Simulation summary

r²SCAN+rVV10 shifted to the HSE06 gap gives Eu4OBr6 [P6_3mc, #186] a static refractive index n(0) of 1.95, a clamped-ion dielectric permittivity ε(∞) of 3.80, a real refractive index (589 nm) of 2.01, an optical birefringence (λ → ∞) of 0.020, an optical birefringence at 589 nm of 0.027 and an Abbe number of 17.
r2SCAN gives Ba2Au3Sn4Bi [P-4m2] a hyperbolic bandwidth of 0.00 eV and a ⟨ε2^inter⟩ (800–2500 nm) of 35.
r²SCAN + spin-orbit coupling predicts that Cs4AtBr3 [Cmmm] has a valence-band spin splitting of 0.00 meV, a valence-band spin-splitting strength αv of 0.00 eV Å, a spin-splitting energy ΔE (CB) of 0.00 meV and a linear spin-splitting coefficient of the conduction band of 0.00 eV Å.
r²SCAN+U gives Zn3Fe8GaO16 [Pm, #6] a ΔE_hull of 16 meV atom⁻¹ and a density of 5.35 g/cm³.
HSE06 gives p-type conduction in PrSF [P4/nmm, #129] a Seebeck coefficient at 900 K and a carrier concentration of 1e+18 cm⁻³ of 717 uV/K, a Seebeck coefficient at 900 K and a carrier concentration of 1e+19 cm⁻³ of 519 uV/K, a Seebeck coefficient at 900 K and a carrier concentration of 1e+20 cm⁻³ of 324 uV/K and a Seebeck coefficient at 900 K and a carrier concentration of 1e+21 cm⁻³ of 151 uV/K.
r²SCAN+U+rVV10 shifted to the HSE06 gap predicts that CsAgMnCl4 [P2_1/m, #11] has a static refractive index n(0) of 1.75, a clamped-ion dielectric permittivity ε(∞) of 3.07, a real refractive index (589 nm) of 1.78, an optical birefringence (λ → ∞) of 0.040, an optical birefringence at 589 nm of 0.042 and an Abbe number of 39.
HSE06 + spin-orbit coupling predicts that electrons in CaLaCuSe2S [Cmcm] has a Seebeck coefficient at 300 K and a carrier concentration of 1e+18 cm⁻³ of -452 uV/K, a Seebeck coefficient at 300 K and a carrier concentration of 1e+19 cm⁻³ of -258 uV/K, a Seebeck coefficient at 300 K and a carrier concentration of 1e+20 cm⁻³ of -95 uV/K and a Seebeck coefficient at 300 K and a carrier concentration of 1e+21 cm⁻³ of -24 uV/K.
r2SCAN gives MgNi6In6 [Immm] a principal component of the electric field gradient at the magnesium site of -0.36 ×10²¹ V/m², a quadrupole asymmetry parameter for magnesium of 0.54, an absolute value of eQV_zz/h at the magnesium nucleus of 1.72 MHz and a highest-frequency Mg NQR line of 0.492 MHz.
r²SCAN+rVV10 gives C18H18Br2O10 [P-1, #2] an electron effective mass mn* (density of states) of 7.1 m_e, a conduction-band effective DOS at 300 K of 4.8e+20 cm^-3, an energy offset of the second conduction band from the first of 0.22 eV, a hole effective mass mp* of 5.3 m_e, a m*_DOS,h of 8.2 m_e and a valence band effective density of states Nv at 300 K of 5.9e+20 cm^-3.
r2SCAN gives Zr4Fe4Si7 [I4/mmm] a Zr-projected mean phonon frequency of 184 1/cm, a Fe-projected mean phonon frequency of 240 1/cm and a Si-projected mean phonon frequency of 300 1/cm.
rVV10 gives IBrCl2 [P-1, #2] (2 GPa) (remark: without LO-TO splitting) a highest Γ-point phonon frequency of 287 1/cm.
PBEsol gives MgLaIrGe2(100) surface [I-4m2, #119] (slab thickness = 12.5 Å) a D(E) averaged from about 0.2 eV below to about 0.2 eV above EF of 0.556 states/eV per atom.